Computed values

TiTa6C3S6 (space group #12) | DFT-r2SCAN | formation energy relative to the convex hull: 17 meV per atom | cohesive energy per atom: 6.93 eV atom⁻¹ | total DOS at the Fermi energy: 0.32 per eV per atom | bare electronic specific heat coefficient γ: 12.0 mJ/(mol K²) | density ρ: 9.10 g/cm³ | formation energy per atom including spin-orbit coupling: -1.115 eV atom⁻¹
Ni3InSnS2 (space group #166), (0001) plane strained biaxially by -1.5% | PBEsol+DMFT | electronic specific-heat coefficient γ: 7.126 mJ/(mol K²)
L12 CrCo3 (space group Pm-3m) | PBEsol+DMFT | electronic specific-heat coefficient γ: 24.172 mJ/(mol K²)
Zr2Ir3Ga9 (space group #63) | DFT-r2SCAN | formation energy relative to the convex hull: 0.0 meV per atom | cohesive energy per atom: 4.78 eV atom⁻¹ | total DOS at the Fermi energy: 0.14 per eV per atom | bare electronic specific heat coefficient γ: 4.8 mJ/(mol K²) | density ρ: 10.41 g/cm³ | formation energy per atom including spin-orbit coupling: -0.608 eV atom⁻¹
Sr3MnN3 (space group #63) | DFT-r2SCAN | constant-volume heat capacity at 50 K: 35.0 J/(mol K) | constant-volume heat capacity at 100 K: 81.9 J/(mol K) | constant-volume heat capacity at 200 K: 127.4 J/(mol K) | constant-volume heat capacity at 298 K: 147.0 J/(mol K) | constant-volume heat capacity at 600 K: 165.9 J/(mol K) | constant-volume heat capacity at 1000 K: 171.5 J/(mol K)
Co5PdTe12 (space group #12) | r2SCAN+rVV10 | formation energy relative to the convex hull: 32 meV per atom | cohesive energy per atom: 3.49 eV atom⁻¹ | total DOS at the Fermi energy: 0.42 per eV per atom | bare electronic specific heat coefficient γ: 18.0 mJ/(mol K²) | density ρ: 7.61 g/cm³ | formation energy per atom including spin-orbit coupling: -0.186 eV atom⁻¹
SrNbAsO2 (space group #123) | PBEsol+DMFT | electronic specific-heat coefficient γ: 0.335 mJ/(mol K²)
MgPt3O6 (space group #146) | harmonic phonons in HSE06 (as a correction to r2SCAN's, with PBEsol+U's Born charges) | vibrational entropy at 298 K (HSE06): 185 J/(mol K) | CV (298 K, harmonic, HSE06): 185 J/(mol K) | first phononic band gap edge ratio ω_top/ω_bottom from HSE06 (1 when there is no gap): 1.03 | highest Γ-point phonon frequency without LO-TO splitting (HSE06): 657 1/cm | largest imaginary phonon frequency (HSE06, given as negative, 0 if none): 0 1/cm | lowest zone-center optical phonon frequency (HSE06, imaginary shown as negative): 131 1/cm
Y8AgIn3 (space group #186) | DFT-r2SCAN | formation energy relative to the convex hull: 0.0 meV per atom | cohesive energy per atom: 4.01 eV atom⁻¹ | total DOS at the Fermi energy: 0.76 per eV per atom | bare electronic specific heat coefficient γ: 21.5 mJ/(mol K²) | density ρ: 5.70 g/cm³
Sr2MgAg6 (space group P-3m1) | DFT-r2SCAN | formation energy relative to the convex hull: 78 meV per atom | cohesive energy per atom: 2.67 eV atom⁻¹ | total DOS at the Fermi energy: 0.44 per eV per atom | bare electronic specific heat coefficient γ: 9.45 mJ/(mol K²) | density ρ: 6.74 g/cm³
La2Pt5Al3 (space group #72) | DFT-r2SCAN | formation energy relative to the convex hull: 60 meV per atom | cohesive energy per atom: 5.85 eV atom⁻¹ | total DOS at the Fermi energy: 0.55 per eV per atom | bare electronic specific heat coefficient γ: 12.9 mJ/(mol K²) | density ρ: 11.37 g/cm³ | formation energy per atom including spin-orbit coupling: -1.124 eV atom⁻¹
Sr2P (space group #166) | r2SCAN+rVV10 | formation energy relative to the convex hull: 69 meV per atom | cohesive energy per atom: 3.49 eV atom⁻¹ | total DOS at the Fermi energy: 0.30 per eV per atom | bare electronic specific heat coefficient γ: 2.16 mJ/(mol K²) | density ρ: 2.80 g/cm³